O7P2Te in Cc, No. 9 by r2SCAN -> unit cell volume 541.2 Å³, number of formula units Z 4, volume per atom 13.53 Å³